TaN (P6₃mc, hexagonal) / PBE / cell volume V (Z = 2) 52.62 Å³ / volume per atom 13.16 Å³
SnZrHfC (P3̄m1, trigonal) / r2SCAN / volume of the conventional unit cell (8 atoms) 141.5 Å³ / volume per atom 17.69 Å³
Ta₂AsP (P6̄m2, hexagonal) / SevenNet-l3i5 (machine-learned potential) / volume of the conventional unit cell 67.71 Å³ / number of formula units Z 1 / volume per atom 16.93 Å³
Sc2AlN3 (Cmc21) / PBEsol / volume of the unit cell (24 atoms) 290.9 Å³
Ti₂N₂O (I4/mmm, tetragonal) / PBEsol / volume of the unit cell 139.5 Å³ / number of formula units Z 2
Te2BiAsCl2 (Cm) / rVV10 / unit cell volume 737.8 Å³ / number of atoms in the cell 24
Sr2ZnGa3Al4 (P-4m2) / r²SCAN+SOC / unit-cell volume (10 atoms) 209.6 Å³
NbSi₃C₄ (P3m1, trigonal) / PBE / conventional cell volume (Z = 1) 91.86 Å³
SnTa₂ (P6₃/mmc, hexagonal) / SevenNet-0 (machine-learned potential) / cell volume V 115.8 Å³ / number of atoms in the cell 6
Zn₅Hg₃S₈ (Pm, monoclinic) / Stillinger-Weber (force field) / cell volume V 347.5 Å³ / number of formula units Z 1 / volume per atom 21.72 Å³
VCeO₄ (P2₁/m, monoclinic) / r2SCAN / unit-cell volume (Z = 2) 171.7 Å³
CF5NS2 (P-1) / r²SCAN+D3(BJ) / cell volume (18 atoms) 267.8 Å³